Simulation summary

| formula | symmetry | system | functional | remark | result |
|---|---|---|---|---|---|
| KZn₂(BO₃)Cl₂ | R32, rhombohedral | antisite Cl on the O sublattice, at the chemical potential limit most favorable to the defect | r²SCAN with HSE06 band edges | - | defect formation energy at the valence band maximum (q = +1) -1.17 eV; defect formation energy at the valence band maximum (q = 0) 3.20 eV; defect formation energy at the valence band maximum (q = -1) 6.46 eV |
| SbP₅O₁₄ | Pnma, orthorhombic | O vacancy defect, Wyckoff position 8d at (0.12, 0.5, 0.68), chemical potential limit that minimizes the defect formation energy | r²SCAN with HSE06 band edges | further charges may be stable | defect formation energy at the valence band maximum (q = +2) -4.58 eV; defect formation energy at the valence band maximum (q = 0) 1.25 eV; defect formation energy at the valence band maximum (q = -1) 5.79 eV; defect formation energy at the valence band maximum (q = -2) 9.13 eV |
| LiPrO₂ | P2₁/c, monoclinic | O vacancy defect, 4e (0.07, 0.63, 0.8), under optimal growth conditions for forming this defect | r²SCAN with HSE06 band edges | - | defect formation energy at the valence band maximum (q = +2) -5.82 eV; defect formation energy at the valence band maximum (q = +1) -2.98 eV; defect formation energy at the valence band maximum (q = 0) 0.83 eV; defect formation energy at the valence band maximum (q = -1) 5.44 eV; defect formation energy at the valence band maximum (q = -2) 10.86 eV |
| LiAuF₄ | C2/c, monoclinic | Eu substituting for Li, at the chemical potential limit most favorable to the defect | r²SCAN with HSE06 band edges | - | defect formation energy at the valence band maximum (q = +2) -1.59 eV; defect formation energy at the valence band maximum (q = +1) 0.07 eV |
| Bi₂Mg₄O₉ | P3̄c1, trigonal | interstitial O, host decomposition products as atomic reservoirs | r²SCAN with HSE06 band edges | - | defect formation energy at the valence band maximum (q = 0) 2.08 eV; defect formation energy at the valence band maximum (q = -1) 5.39 eV; defect formation energy at the valence band maximum (q = -2) 8.43 eV |
| Mg₃TeO₆ | R3, rhombohedral | Mg vacancy defect, Wyckoff site 3a, (x, y, z) = (0, 0, 0.49), atomic chemical potentials minimizing the defect formation energy | r²SCAN with HSE06 band edges | - | defect formation energy at the valence band maximum (q = +2) 2.51 eV; defect formation energy at the valence band maximum (q = -1) 5.57 eV; defect formation energy at the valence band maximum (q = -2) 8.07 eV |
| InGa3N4 | Cm | Ga on In's site, in equilibrium with the phases into which the crystal would decompose | r²SCAN with HSE06 band edges | Its formation energy is below zero at every Fermi level, so either the crystal takes up this defect in bulk, or a competing phase that would limit it isn't listed | defect formation energy at the valence band maximum (q = 0) -0.46 eV |
| CaGa₂As₂ | P6₃/mmc, hexagonal | H interstitial defect, at the chemical potential limit most favorable to the defect | r²SCAN with HSE06 band edges | - | defect formation energy at the valence band maximum (q = +1) 1.88 eV; defect formation energy at the valence band maximum (q = 0) 1.65 eV; defect formation energy at the valence band maximum (q = -1) 1.66 eV |
| hexagonal RbMgF3 | P63/mmc | Li on Mg's site, site 4f at 1/3 2/3 0.65, in the growth that favours it most | r²SCAN with HSE06 band edges | further charges may be stable | defect formation energy at the valence band maximum (q = 0) -0.01 eV; defect formation energy at the valence band maximum (q = -1) 3.12 eV |
| Al₂BiSb | I4̄2d, tetragonal | Fe substituting for Al, at the chemical potential limit most favorable to the defect | r²SCAN+rVV10 with HSE06 band edges | - | defect formation energy at the valence band maximum (q = 0) 2.60 eV; defect formation energy at the valence band maximum (q = -1) 3.19 eV; defect formation energy at the valence band maximum (q = -2) 4.56 eV |
| pyrochlore Tm₂Ti₂O₇ | - | Mn substituting for Ti, at the chemical potential limit most favorable to the defect | r²SCAN with HSE06 band edges | further charges may be stable | defect formation energy at the valence band maximum (q = -2) 6.21 eV |
| AgPtO₂ | P2/m, monoclinic | C substituting for O, 2n site at (0.41, 0.5, 0.77), chemical potentials fixed by the decomposition phases | r²SCAN with HSE06 band edges | further charges may be stable | defect formation energy at the valence band maximum (q = 0) 4.07 eV; defect formation energy at the valence band maximum (q = -1) 5.97 eV; defect formation energy at the valence band maximum (q = -2) 8.09 eV |